BaSrMgTeO6 (111) (F-43m)
functional: HSE06, as a correction to r2SCAN
remark: from the mean of two faces 0.5 eV apart; about 2.2 eV more on a face of like energy
surface EA (HSE06): 0.76 eV
ionization energy of the lowest-energy surface (HSE06): 5.09 eV